CoPO3F in #186, double counting: following, kelvin: 600; PBEsol+DMFT at 600 K; magnetic ions' share of the states at the poorer edge of the gap by DMFT, taken as 0 if there is no gap or a wide band sets it: 93 %